When NbIn3 [I4/mmm] is calculated with PBEsol+DMFT, the electronic heat capacity coefficient γ is 2.348 mJ/(mol K²).

When Co2CrMnZr2 [Cmcm, No. 63] ((100) in-plane biaxial strain of +3%, no out-of-plane cell relaxation) is calculated with PBEsol+DMFT, the electronic heat capacity coefficient γ is 54.984 mJ/(mol K²).

When Fe5Co4Ge [C2/m] is calculated with DFT-r2SCAN, the energy above hull is 13 meV/atom, the cohesive energy is 4.79 eV/atom, the states at Fermi level is 0.30 per eV per atom, the unenhanced Sommerfeld coefficient is 7.1 mJ/(mol K²) and the density is 8.45 g/cm³.

We ran DFT-r2SCAN on AgPd8Sn2 [Immm, No. 71] and found that its energy above hull is 43 meV/atom, its cohesive energy is 4.18 eV/atom, its states at Fermi level is 0.33 per eV per atom, its unenhanced Sommerfeld coefficient is 8.5 mJ/(mol K²), its density is 10.91 g/cm³ and its formation energy with spin-orbit coupling is -0.335 eV/atom.

We ran PBEsol+DMFT on Pt2S3Se5Ti2 [Pm, No. 6] and found that its electronic heat capacity coefficient γ is 2.94 mJ/(mol K²).

When Mn3O8Tl [C2/m, No. 12] is calculated with r2SCAN+U, the energy above hull is 302 meV/atom, the states at Fermi level is 0.26 per eV per atom, the unenhanced Sommerfeld coefficient is 7.4 mJ/(mol K²), the density is 4.94 g/cm³ and the formation energy with spin-orbit coupling is -1.254 eV/atom.

We ran DFT-r2SCAN on CaLa4Zn [P4/mmm] and found that its energy above hull is 29 meV/atom, its cohesive energy is 3.31 eV/atom, its states at Fermi level is 1.11 per eV per atom, its unenhanced Sommerfeld coefficient is 15.66 mJ/(mol K²) and its density is 5.17 g/cm³.

We ran r2SCAN+U on CrO4Sb [Cmmm, No. 65] and found that its vibrational entropy (50 K) is 2.4 J/(mol K), its vibrational entropy (100 K) is 15.6 J/(mol K), its vibrational entropy (200 K) is 52.8 J/(mol K), its vibrational entropy (298 K) is 89.4 J/(mol K), its vibrational entropy (600 K) is 175.2 J/(mol K) and its vibrational entropy (1000 K) is 247.2 J/(mol K).

We ran DFT-r2SCAN on the Ni2In phase and found that its volume change on forming from the elements is -13.77 %, its heat of formation is -3.00 kJ/mol, its energy above competing phases is 39.93 kJ/mol, its Young's modulus is 90.100 GPa, its bulk modulus is 155.4 GPa and its shear modulus is 32.1 GPa.

When InPtSr4 [C2/c, No. 15] is calculated with DFT-r2SCAN, the energy above hull is 70 meV/atom, the cohesive energy is 3.06 eV/atom, the states at Fermi level is 0.68 per eV per atom, the unenhanced Sommerfeld coefficient is 9.66 mJ/(mol K²), the density is 4.91 g/cm³ and the formation energy with spin-orbit coupling is -0.502 eV/atom.

When Ce2Ga10Pd [I4/mmm, No. 139] is calculated with DFT-r2SCAN, the energy above hull is 0.0 meV/atom, the cohesive energy is 3.66 eV/atom, the states at Fermi level is 0.28 per eV per atom, the unenhanced Sommerfeld coefficient is 8.7 mJ/(mol K²) and the density is 7.19 g/cm³.

When Ga16Ru7Zr6 [Fm-3m, No. 225] is calculated with DFT-r2SCAN, the energy above hull is 64 meV/atom, the cohesive energy is 4.79 eV/atom, the states at Fermi level is 0.42 per eV per atom, the unenhanced Sommerfeld coefficient is 28.7 mJ/(mol K²) and the density is 8.42 g/cm³.

When Ga2NiSc [Cmcm, No. 63] is calculated with DFT-r2SCAN, the energy above hull is 0.0 meV/atom, the cohesive energy is 4.28 eV/atom, the states at Fermi level is 0.37 per eV per atom, the unenhanced Sommerfeld coefficient is 3.44 mJ/(mol K²) and the density is 6.60 g/cm³.

When Au2Cd3Cs2 [C2/m, No. 12] is calculated with DFT-r2SCAN, the energy above hull is 3 meV/atom, the cohesive energy is 1.88 eV/atom, the states at Fermi level is 0.33 per eV per atom, the unenhanced Sommerfeld coefficient is 5.39 mJ/(mol K²), the density is 7.29 g/cm³ and the formation energy with spin-orbit coupling is -0.243 eV/atom.

We ran DFT-r2SCAN on CCaO3 [P321, No. 150] and found that its isochoric heat capacity (50 K) is 16.5 J/(mol K), its isochoric heat capacity (100 K) is 40.0 J/(mol K), its isochoric heat capacity (200 K) is 65.0 J/(mol K), its isochoric heat capacity (298 K) is 79.5 J/(mol K), its isochoric heat capacity (600 K) is 103.5 J/(mol K) and its isochoric heat capacity (1000 K) is 115.0 J/(mol K). Experiment gives CCaO3 (R-3c) a heat capacity of 81.88 J/(mol K) (298 K).

When Au2GeInTe4 [I-4, No. 82] is calculated with r2SCAN+rVV10, the energy above hull is 133 meV/atom, the cohesive energy is 3.10 eV/atom, the states at Fermi level is 0.46 per eV per atom, the unenhanced Sommerfeld coefficient is 8.56 mJ/(mol K²), the density is 7.03 g/cm³ and the formation energy with spin-orbit coupling is -0.043 eV/atom.

When As2BNi6 [P-62m, No. 189] is calculated with DFT-r2SCAN, the energy above hull is 0.0 meV/atom, the cohesive energy is 4.70 eV/atom, the states at Fermi level is 0.25 per eV per atom, the unenhanced Sommerfeld coefficient is 5.40 mJ/(mol K²) and the density is 8.73 g/cm³.

When Ti6MoAl3 [P21/m] is calculated with DFT-r2SCAN, the energy above hull is 45 meV/atom, the cohesive energy is 4.77 eV/atom, the states at Fermi level is 0.64 per eV per atom, the unenhanced Sommerfeld coefficient is 15.1 mJ/(mol K²) and the density is 4.71 g/cm³.

We ran PBEsol+DMFT on AsNi5Ti [P4/mmm, No. 123] and found that its electronic heat capacity coefficient γ is 9.464 mJ/(mol K²).

We ran DFT-r2SCAN on Ge2Mn2Yb [I4/mmm, No. 139] and found that its energy above hull is 0.0 meV/atom, its cohesive energy is 3.80 eV/atom, its states at Fermi level is 0.48 per eV per atom, its unenhanced Sommerfeld coefficient is 5.70 mJ/(mol K²), its density is 7.81 g/cm³ and its formation energy with spin-orbit coupling is -0.554 eV/atom.

When SrAl2Si2O8 [P-3c1] is calculated with DFT-r2SCAN, the vibrational entropy (50 K) is 13 J/(mol K), the vibrational entropy (100 K) is 49 J/(mol K), the vibrational entropy (200 K) is 131 J/(mol K), the vibrational entropy (298 K) is 205 J/(mol K), the vibrational entropy (600 K) is 378 J/(mol K) and the vibrational entropy (1000 K) is 529 J/(mol K).

We ran PBEsol+DMFT on CoSi2 [I4/mcm] and found that its electronic heat capacity coefficient γ is 2.853 mJ/(mol K²). When CoSi2 (Fm-3m) is measured, the Sommerfeld coefficient is 3.69 mJ/(mol K²) (low-temperature specific heat).

When Mg3Pd2Zn7 [R-3m, No. 166] is calculated with DFT-r2SCAN, the energy above hull is 81 meV/atom, the cohesive energy is 2.26 eV/atom, the states at Fermi level is 0.33 per eV per atom, the unenhanced Sommerfeld coefficient is 9.2 mJ/(mol K²) and the density is 6.42 g/cm³.

When Mg2CdZnO4 [I-42m] is calculated with DFT-r2SCAN, the vibrational entropy (50 K) is 12.8 J/(mol K), the vibrational entropy (100 K) is 41.6 J/(mol K), the vibrational entropy (200 K) is 104.0 J/(mol K), the vibrational entropy (298 K) is 160.0 J/(mol K), the vibrational entropy (600 K) is 280.8 J/(mol K) and the vibrational entropy (1000 K) is 378.4 J/(mol K).